When the (02-21) surface of Sn4Ti7 (No. 166) is calculated with DFT-r2SCAN (remark: on (02−21), next to Ti), the dissociation barrier of adsorbed H2O (r2SCAN) is 0.47 eV.